DFT results

[r2SCAN+U] dysprosium cobaltate (#62): NN Co–O separation = 1.91 Å, NN Dy–O separation = 2.22 Å
[DFT (r2SCAN)] LaY2Cu (#99): mean atomic volume = 28.8 Å³ per atom
[DFT (r2SCAN)] Pd3Cu2Au4 (#12): average QTAIM charge of Pd = -0.02 e, average QTAIM charge of Cu = 0.39 e, average QTAIM charge of Au = -0.19 e
[DFT (r2SCAN)] CoNi3Pd2 (P2/m): DOS within ~0.2 eV of EF = 0.901 states/eV per atom, spin polarisation in the vicinity of the Fermi level = -68.57 %, highest spin moment of any atom = 2.054 μ_B